Calculated properties

[r2SCAN+U] monoclinic iron carbonate (space group C2/c): crystallographic density Dx = 3.93 g/cc, decomposition energy (negative if stable) = -100 meV/atom; vs measured: FeCO3 (siderite, R-3c): density = 4 g/cm³
[r2SCAN meta-GGA] rhombohedral Co-Ni compound CoNi (space group R-3m): crystallographic density Dx = 9.23 g/cc, decomposition energy (negative if stable) = 31 meV/atom, cohesive energy Ec = 4.65 eV/atom, density of states at the Fermi level = 1.01 per eV per atom
[DFT (PBEsol)] tetragonal indium (space group I4/mmm), at 0.5 GPa: crystallographic density Dx = 7.531 g/cc, volume strain εV = -1.091 %; vs measured: In (face-centred tetragonal, I4/mmm) at ambient pressure: density = 7.31 g/cm³ (293 K)
[r2SCAN meta-GGA] D019 yttrium trialuminide (space group P6_3/mmc): crystallographic density Dx = 3.59 g/cc, decomposition energy (negative if stable) = -27 meV/atom, cohesive energy Ec = 4.19 eV/atom, density of states at the Fermi level = 0.34 per eV per atom; vs measured: YAl3 (hexagonal, high-temperature): density = 3.6 g/cm³
[r2SCAN meta-GGA] hexagonal TaV2ReB8 (tantalum vanadium rhenium boride) (space group P6/mmm): crystallographic density Dx = 9.23 g/cc, decomposition energy (negative if stable) = 208 meV/atom, cohesive energy Ec = 6.68 eV/atom, density of states at the Fermi level = 0.40 per eV per atom
[r2SCAN meta-GGA] tetragonal lithium cobalt oxide (space group I-42d): crystallographic density Dx = 3.82 g/cc, decomposition energy (negative if stable) = 191 meV/atom, cohesive energy Ec = 4.56 eV/atom; vs measured: LiCoO2 (layered rhombohedral, R-3m): density = 5.05 g/cm³
[r2SCAN meta-GGA] orthorhombic bismuth selenide (space group Pnnm): crystallographic density Dx = 6.88 g/cc, decomposition energy (negative if stable) = -72 meV/atom, cohesive energy Ec = 2.86 eV/atom; vs measured: Bi2Se3 (R-3m): cohesive energy = 2.62 eV per atom (heats of formation); Bi2Se3 (tetradymite, R-3m): density = 7.51 g/cm³
[r2SCAN meta-GGA] SrB2S4 (space group R-3): crystallographic density Dx = 2.49 g/cc, decomposition energy (negative if stable) = 13 meV/atom, cohesive energy Ec = 4.80 eV/atom